Ga<sub>3</sub>PtSc<sub>2</sub> (P3m1, trigonal) by r2SCAN → color coordinate L* 79, redness (a*) -3, b* (CIELAB color) 0.00, chroma C* 4
MnKCsBr<sub>4</sub> (P2<sub>1</sub>/m, monoclinic) by r²SCAN+U+rVV10 shifted to the HSE06 gap → long-wavelength index of refraction 1.72, clamped-ion dielectric permittivity ε(∞) 2.95, n(589 nm) 1.75, birefringence in the long-wavelength limit 0.018, birefringence at 589 nm 0.018, Abbe number V<sub>d</sub> 33
Al<sub>2</sub>Au<sub>7</sub>Mg (I4/mmm, tetragonal) by r2SCAN → rigidity modulus 28.0 GPa, Young's modulus 77.9 GPa, Poisson ratio (ν) 0.39, density ρ 13.5 g/cc, incompressibility K 120 GPa, universal anisotropy index (5G_V/G<sub>R</sub> + K<sub>V</sub>/K<sub>R</sub> − 6) 0.98
La2Au3GaAl4 (P-4m2) by PBEsol + spin-orbit coupling → superconducting energy gap 0.019 meV, London length λ<sub>L</sub> 53 nm, ξ 4800 nm, phonon-enhanced Sommerfeld coefficient 13 mJ/(K² mol of formula units), total density of states at E<sub>F</sub> (spin up + spin down) 0.40 per eV per atom, unscreened plasma energy ħω_pl 4.4 eV
VHfSe<sub>3</sub>Te (Cm, monoclinic) by HSE06+D3(BJ) (remark: doubtful: it includes the strain energy of another functional's geometry) → formation enthalpy -1.01 eV/atom
SnY<sub>2</sub>Te<sub>4</sub> (C2/m, monoclinic), temperature: 300 K by r²SCAN+rVV10 → κ<sub>L</sub> 1.2 W/mK, phonon thermal conductivity of the isotopically pure crystal 1.2 W/mK, lattice contribution to the thermal conductivity with 100 nm grains 0.89 W/mK, phononic thermal diffusivity 1.0 mm²/s, constant-volume volumetric heat capacity ρc_v 1.15 MJ/(m³ K), heat-capacity-weighted anharmonic phonon linewidth as a percentage of frequency 3.1
Sr<sub>3</sub>GeO(100) [Pnma]/HfS<sub>3</sub>(001) [P2<sub>1</sub>/m] junction by r²SCAN+rVV10 → work of separation 1.32 J m⁻², shortest distance across the interface 2.82 Å
orthorhombic GeS (Pnma), P on S's site by r²SCAN+rVV10 with HSE06 band edges → unpaired-spin count for q = 0 1, unpaired-spin count for q = -1 0.00
InNi<sub>9</sub>Sb<sub>2</sub> (P4/mmm, tetragonal) by r2SCAN → color coordinate L* 83, redness (a*) 0.00, b* (CIELAB color) 13, chroma C* 13
KPtP<sub>2</sub>O<sub>8</sub> (P-3, trigonal) by r2SCAN → V<sub>zz</sub> at the K nucleus 2.43 ×10²¹ V/m², η of the EFG at K 0.00, magnitude of the K quadrupole coupling constant 3.54 MHz, max. NQR freq. (K) 1.77 MHz, V<sub>zz</sub> at the P nucleus -4.57 ×10²¹ V/m², η of the EFG at P 0.00
Cs3CoI5 (Pnma) by r²SCAN+U+rVV10 → formation enthalpy -1.33 eV/atom
NbLaRa<sub>2</sub>O<sub>6</sub> (C2/m, monoclinic) by r2SCAN → m*<sub>DOS</sub> (electrons) 1.4 m_e, effective DOS N<sub>c</sub> (T = 300 K) 3.9e+19 per cm³, energy of the next conduction band above the lowest one 0.73 eV, m<sub>h</sub> 3.3 m_e, m*<sub>DOS</sub>,h 9.7 m_e, effective DOS N<sub>v</sub> (T = 300 K) 7.6e+20 per cm³
a-Si<sub>36.36</sub>N<sub>18.18</sub>O<sub>45.45</sub> (at.%), Li<sub>i</sub> defect, avg. over sites by r2SCAN (remark: the same calculation in HSE06 failed its lab check in oxides; a learned potential made the glass) → donor level (+/0) above E<sub>v</sub> 3.24 eV
TiZr<sub>3</sub> (Pm-3m, cubic) by PBEsol → atomic volume 20.9 Å³/atom
RbK₂NaBr₄ (P2/m, #10), on the lattice of RbK2NaI4 by PBEsol → softest optical mode frequency at q = 0 (negative if unstable) -51.57 cm-1, relative permittivity ε<sub>r</sub> (electronic contribution, averaged over directions) 2.443, directionally averaged long-wavelength refractive index 1.563
AlGaMgTe<sub>3</sub>Se (P1, triclinic) by r²SCAN + spin-orbit coupling → intrinsic thermopower at 900 K -447 uV/K
CsMoO<sub>11</sub>N<sub>3</sub> (C2, monoclinic) by r²SCAN shifted to the HSE06 gap → refractive index for 589 nm light polarised at an angle of 51° to the a-axis 1.72, refractive index n<sub>b</sub> at 589 nm 1.73, refractive index at 589 nm at 27° to the c axis 1.76
Hg<sub>3</sub>AsSe<sub>4</sub>Br (P6<sub>3</sub>mc, hexagonal) by r²SCAN+rVV10 shifted to the HSE06 gap → long-wavelength index of refraction 2.84, clamped-ion dielectric permittivity ε(∞) 8.09, n(589 nm) 3.35, birefringence in the long-wavelength limit 0.351, birefringence at 589 nm 0.629, absorption threshold for vertical transitions at α = 1 μm⁻¹ 2.19 eV
SnVMg<sub>14</sub> (Amm2, orthorhombic) by r2SCAN → atomic volume 21.9 Å³/atom
TbNaP<sub>2</sub>S<sub>6</sub> (P-1, triclinic) by HSE06 (remark: 4f levels left out) → computed energy band gap 3.57 eV
Bi<sub>2</sub>Pb<sub>6</sub>Se<sub>2</sub>S<sub>7</sub> (R-3m, rhombohedral) by r²SCAN+rVV10 → E<sub>hull</sub> 4 meV per atom, cohesion energy 3.58 eV/atom, density ρ 7.46 g/cc, E<sub>form</sub> (SOC) -0.489 eV/atom
Mn<sub>3</sub>Y<sub>3</sub>S<sub>8</sub> (R-3m, rhombohedral) by r2SCAN → m(Y) 0.03 μB
Cd<sub>2</sub>OSe (Cmc2<sub>1</sub>, orthorhombic) by r2SCAN → α<sub>s</sub> (opaque sample) 77 %, visible light transmission (VLT) through a 10 nm film 73 %, hyperbolic spectral bandwidth Δ(ħω) 0.00 eV, average interband dielectric loss factor ε″ over the 800–2500 nm band 1.5
distrontium cuprate (Sr<sub>2</sub>CuO<sub>3</sub>) (Immm, orthorhombic), Vac<sub>O</sub><sup>×</sup> defect, Wyck. 2d, frac. coords [0.5, 0, 0.5], O-rich regime by r2SCAN → ΔE<sub>f</sub> without atomic relaxation 3.35 eV, ΔM<sub>tot</sub> 0.0 μB